Calculations on Dy2Al3Si2 (C2/m) with r2SCAN yield an absorptive part ε2 of the interband dielectric function averaged from 800 to 2500 nm of 31. With r²SCAN with HSE06 band edges, we obtain for a vacancy on the oxygen sublattice (V_O) in Ag2GaAlO4 (P-3m1, trigonal) (site 2d at 1/3 2/3 0.08) (remark: further charges may be stable) a ZPL energy for hole capture by the 0 charge state of 1.35 eV, a relaxation energy for hole capture in charge state 0 of 0.55 eV, a ⟨ħω⟩ (h⁺ capture, initial q = 0) of 36 meV, a lower limit of the Huang-Rhys parameter for hole capture at q = 0 of 15.5, a classical NMP hole-capture barrier (initial charge state 0) of 0.29 eV and an emission peak energy for radiative hole capture in charge state 0 of 0.80 eV. Calculations on SnMoO3 (R-3, rhombohedral) with r2SCAN yield an average volume per atom of 15.7 Å3/atom. With r2SCAN, we obtain for SrMnIrO6 (P312) an avg. spin mag. moment per Mn (own + induced) of 2.74 μ_B and an avg. spin mag. moment per Ir (own + induced) of 2.7 μ_B. Calculations on Sc5GeBi2 (Pnma, orthorhombic) with r2SCAN yield a μ_Ge of -0.05 μ_B. Calculations on YNi2IrB (P4/mmm, tetragonal) with r2SCAN yield a real part of the relative permittivity at 633 nm of 5.1 and an imaginary part of the dielectric constant at a wavelength of 633 nm of 22. Calculations on La2Cu3GaGe4 (P-4m2, tetragonal) with r2SCAN yield an average volume per atom of 18.6 Å3/atom. With r2SCAN, we obtain for the a-HfSiO4/largely disordered LaTl interface, interfacial oxygen 4.5 nm⁻² (remark: a learned potential made the glass; this method failed its lab check) a metal gate effective work function of 3.642 eV. Calculations on TiV2W (Fm-3m, cubic) with r2SCAN yield a ΔEf of -0.02 eV/atom. With r2SCAN, we obtain for CaCu2Sn2 (C2/m) a reflectivity at 450 nm of 49 %, a reflectivity at 550 nm of 50 %, a reflectivity at 633 nm of 49 % and a reflectivity at 650 nm of 48 %. With r2SCAN, we obtain for Lu2PdSi3 (Pmm2, orthorhombic) a B0 of 108 GPa. With r2SCAN, we obtain for CsSi(P2O7)F (P21, monoclinic) a Kurtz–Perry effective second-harmonic generation coefficient dKP of 0.28 pm/V, a maximum SHG coefficient d for parallel pump and harmonic polarizations of 0.42 pm/V and a Miller coefficient of 0.113 pm/V.